First-principles data

formula	symmetry	system	method	remark	result
C3H3InO6	P63	zinc incorporated on the indium sublattice, in equilibrium with the competing phases the host would decompose into	r²SCAN+rVV10 with HSE06 band edges	further charges may be stable	ΔEf(q = 0) with the Fermi energy at the VBM 2.31 eV; ΔEf(q = -1) with the Fermi energy at the VBM 4.55 eV
rock salt CaSe	-	vacant selenium site, at the defect's most favorable μ limit	r²SCAN+rVV10 with HSE06 band edges	further charges may be stable	ΔEf(q = +2) with the Fermi energy at the VBM -2.97 eV; ΔEf(q = +1) with the Fermi energy at the VBM -1.78 eV; ΔEf(q = 0) with the Fermi energy at the VBM 0.54 eV
Mg2Pt3O8	C2/m	Mg vacancy, in equilibrium with the phases into which the crystal would decompose	r²SCAN with HSE06 band edges	further charges may be stable	ΔEf(q = -1) with the Fermi energy at the VBM 2.87 eV; ΔEf(q = -2) with the Fermi energy at the VBM 4.47 eV
CuHg2InS4	Pmn21	In vacancy, in the growth that favours it most	r²SCAN with HSE06 band edges	-	ΔEf(q = +1) with the Fermi energy at the VBM 2.11 eV; ΔEf(q = -1) with the Fermi energy at the VBM 2.77 eV; ΔEf(q = -3) with the Fermi energy at the VBM 3.98 eV
CsSbF6	R-3	fluorine self-interstitial, at the defect's most favorable μ limit	r²SCAN with HSE06 band edges	-	ΔEf(q = +1) with the Fermi energy at the VBM 0.81 eV; ΔEf(q = 0) with the Fermi energy at the VBM 2.25 eV; ΔEf(q = -1) with the Fermi energy at the VBM 5.74 eV
RbIO4	I41/a	potassium incorporated on the rubidium sublattice, in equilibrium with the competing phases the host would decompose into	r²SCAN with HSE06 band edges	further charges may be stable	ΔEf(q = 0) with the Fermi energy at the VBM -0.07 eV
Mg3TeO6	R-3	nitrogen incorporated on the oxygen sublattice, Wyckoff position 18f (0.03, 0.19, 0.88), at the chemical potential limit most favorable to the defect	r²SCAN with HSE06 band edges	-	ΔEf(q = +1) with the Fermi energy at the VBM 2.99 eV; ΔEf(q = 0) with the Fermi energy at the VBM 4.41 eV; ΔEf(q = -1) with the Fermi energy at the VBM 7.16 eV
2H-YCuO2	P63/mmc	fluorine incorporated on the oxygen sublattice, at the defect's most favorable μ limit	r²SCAN with HSE06 band edges	-	ΔEf(q = +1) with the Fermi energy at the VBM 0.35 eV; ΔEf(q = 0) with the Fermi energy at the VBM 2.87 eV; ΔEf(q = -1) with the Fermi energy at the VBM 5.47 eV
tri-alpha-PbO2-type ZnTa2O6	-	manganese incorporated on the zinc sublattice, at the defect's most favorable μ limit	r²SCAN with HSE06 band edges	-	ΔEf(q = +3) with the Fermi energy at the VBM -5.44 eV; ΔEf(q = +2) with the Fermi energy at the VBM -4.81 eV; ΔEf(q = +1) with the Fermi energy at the VBM -2.63 eV
sodium cadmium arsenide NaCdAs	Pnma	hydrogen interstitial, at the defect's most favorable μ limit	r²SCAN with HSE06 band edges	-	ΔEf(q = +1) with the Fermi energy at the VBM 0.86 eV; ΔEf(q = 0) with the Fermi energy at the VBM 1.09 eV
SrCuSeF	P4/nmm	vacant fluorine site, at the defect's most favorable μ limit	r²SCAN with HSE06 band edges	-	ΔEf(q = +1) with the Fermi energy at the VBM 0.81 eV; ΔEf(q = 0) with the Fermi energy at the VBM 2.48 eV; ΔEf(q = -1) with the Fermi energy at the VBM 5.47 eV
cubic BaSnO3	Pm-3m	antimony incorporated on the tin sublattice, at the defect's most favorable μ limit	r²SCAN with HSE06 band edges	further charges may be stable; Its formation energy is below zero at every Fermi level, so either the crystal takes up this defect in bulk, or a competing phase that would limit it isn't listed	ΔEf(q = +1) with the Fermi energy at the VBM -2.94 eV
sulvanite-type Cu3VTe4	-	nitrogen incorporated on the tellurium sublattice, at the defect's most favorable μ limit	r²SCAN+rVV10 with HSE06 band edges	-	ΔEf(q = 0) with the Fermi energy at the VBM 2.50 eV; ΔEf(q = -1) with the Fermi energy at the VBM 2.57 eV
barium arsenide Ba3As14	P21/c	tellurium incorporated on the arsenic sublattice, crystallographic site 4e at (0.39, 0.56, 0.82), synthesis conditions most favoring the defect	r²SCAN+rVV10 with HSE06 band edges	-	ΔEf(q = +1) with the Fermi energy at the VBM 0.46 eV; ΔEf(q = 0) with the Fermi energy at the VBM 1.58 eV; ΔEf(q = -1) with the Fermi energy at the VBM 2.88 eV
zinc blende ZnS	F-43m	zinc self-interstitial, at the defect's most favorable μ limit	r²SCAN with HSE06 band edges	-	ΔEf(q = +2) with the Fermi energy at the VBM -1.25 eV; ΔEf(q = 0) with the Fermi energy at the VBM 3.92 eV
Cu2Al2TeS3	C2	magnesium incorporated on the copper sublattice, at the defect's most favorable μ limit	r²SCAN with HSE06 band edges	further charges may be stable	ΔEf(q = +1) with the Fermi energy at the VBM -0.52 eV; ΔEf(q = 0) with the Fermi energy at the VBM 1.73 eV; ΔEf(q = -1) with the Fermi energy at the VBM 3.97 eV
ordered MgSe0.75S0.25	Pmn21	vacant sulfur site, at the defect's most favorable μ limit	r²SCAN+rVV10 with HSE06 band edges	further charges may be stable	ΔEf(q = +2) with the Fermi energy at the VBM -2.61 eV; ΔEf(q = +1) with the Fermi energy at the VBM -0.59 eV; ΔEf(q = 0) with the Fermi energy at the VBM 1.33 eV; ΔEf(q = -1) with the Fermi energy at the VBM 5.30 eV; ΔEf(q = -2) with the Fermi energy at the VBM 9.96 eV
1T-HfSe2	-	niobium incorporated on the hafnium sublattice, at the defect's most favorable μ limit	r²SCAN+rVV10 with HSE06 band edges	-	ΔEf(q = +1) with the Fermi energy at the VBM 0.19 eV; ΔEf(q = 0) with the Fermi energy at the VBM 0.69 eV; ΔEf(q = -1) with the Fermi energy at the VBM 1.51 eV
ordered Ba0.25Sr0.75F2	Pm-3m	terbium incorporated on the strontium sublattice, at the defect's most favorable μ limit	r²SCAN with HSE06 band edges	further charges may be stable	ΔEf(q = +1) with the Fermi energy at the VBM -6.92 eV; ΔEf(q = -2) with the Fermi energy at the VBM 18.35 eV; ΔEf(q = -3) with the Fermi energy at the VBM 27.41 eV
Sr2Ca(BO3)2	R-3m	nitrogen incorporated on the oxygen sublattice, at the defect's most favorable μ limit	r²SCAN with HSE06 band edges	The perfect crystal gains by a distortion that a defect or a carrier set off in another calculation, so it is probably unstable at 0 K, and these numbers are for the undistorted form	ΔEf(q = +1) with the Fermi energy at the VBM 1.88 eV; ΔEf(q = 0) with the Fermi energy at the VBM 2.22 eV; ΔEf(q = -1) with the Fermi energy at the VBM 4.67 eV
Ag2PSe3	P212121	Se vacancy, site 4a at 0.24 0.2 0.79, in the growth that favours it most	r²SCAN with HSE06 band edges	-	ΔEf(q = 0) with the Fermi energy at the VBM 0.70 eV; ΔEf(q = -1) with the Fermi energy at the VBM 2.20 eV; ΔEf(q = -2) with the Fermi energy at the VBM 3.28 eV
Au3SbS3	R3c	hydrogen interstitial, at the defect's most favorable μ limit	r²SCAN with HSE06 band edges	-	ΔEf(q = +1) with the Fermi energy at the VBM 0.14 eV; ΔEf(q = 0) with the Fermi energy at the VBM 1.60 eV; ΔEf(q = -1) with the Fermi energy at the VBM 3.22 eV
quartz-type GaAsO4	-	silicon incorporated on the arsenic sublattice, at the defect's most favorable μ limit	r²SCAN with HSE06 band edges	further charges may be stable	ΔEf(q = 0) with the Fermi energy at the VBM 1.86 eV; ΔEf(q = -1) with the Fermi energy at the VBM 4.38 eV
Ba2B4Se13	P21/c	antimony incorporated on the selenium sublattice, crystallographic site 4e at (0.04, 0.15, 0.84), synthesis conditions most favoring the defect	r²SCAN with HSE06 band edges	-	ΔEf(q = -1) with the Fermi energy at the VBM 2.65 eV
AgCuHgSiSe4	I-4	fluorine incorporated on the selenium sublattice, at the defect's most favorable μ limit	r²SCAN with HSE06 band edges	further charges may be stable	ΔEf(q = +1) with the Fermi energy at the VBM 0.37 eV; ΔEf(q = -1) with the Fermi energy at the VBM 1.96 eV
calcium titanium oxide Ca3Ti2O7	Cmc21	hydrogen interstitial, at the defect's most favorable μ limit	r²SCAN with HSE06 band edges	-	ΔEf(q = +1) with the Fermi energy at the VBM -1.98 eV; ΔEf(q = -1) with the Fermi energy at the VBM 5.54 eV
barium yttrium silver selenide BaYAgSe3	Cmcm	vacant silver site, at the defect's most favorable μ limit	r²SCAN+rVV10 with HSE06 band edges	-	ΔEf(q = 0) with the Fermi energy at the VBM 0.92 eV; ΔEf(q = -1) with the Fermi energy at the VBM 0.95 eV
BaSr2AlO4F	I4/mcm	S on F's site, in the growth that favours it most	r²SCAN with HSE06 band edges	-	ΔEf(q = 0) with the Fermi energy at the VBM 3.81 eV; ΔEf(q = -1) with the Fermi energy at the VBM 4.84 eV
hafnon (HfSiO4)	-	hafnium self-interstitial, at the defect's most favorable μ limit	r²SCAN with HSE06 band edges	-	ΔEf(q = +4) with the Fermi energy at the VBM -8.37 eV; ΔEf(q = +3) with the Fermi energy at the VBM -5.21 eV; ΔEf(q = +2) with the Fermi energy at the VBM -0.93 eV; ΔEf(q = +1) with the Fermi energy at the VBM 4.21 eV; ΔEf(q = 0) with the Fermi energy at the VBM 9.80 eV; ΔEf(q = -1) with the Fermi energy at the VBM 15.93 eV
CsBa2Ta3O10	P4/mmm	Cs on Ba's site, in the growth that favours it most	r²SCAN with HSE06 band edges	further charges may be stable	ΔEf(q = +1) with the Fermi energy at the VBM 2.92 eV; ΔEf(q = 0) with the Fermi energy at the VBM 2.31 eV; ΔEf(q = -1) with the Fermi energy at the VBM 3.01 eV
zinc blende Ge0.5Si0.5	-	argon interstitial, at the defect's most favorable μ limit	r²SCAN with HSE06 band edges	-	ΔEf(q = 0) with the Fermi energy at the VBM 5.94 eV
monoclinic Sr2CaWO6	-	nitrogen incorporated on the oxygen sublattice, crystallographic site 4e at (0.27, 0.73, 0.45), synthesis conditions most favoring the defect	r²SCAN with HSE06 band edges	further charges may be stable	ΔEf(q = +3) with the Fermi energy at the VBM -2.48 eV; ΔEf(q = +2) with the Fermi energy at the VBM -1.70 eV; ΔEf(q = +1) with the Fermi energy at the VBM 0.28 eV; ΔEf(q = 0) with the Fermi energy at the VBM 2.22 eV; ΔEf(q = -1) with the Fermi energy at the VBM 4.19 eV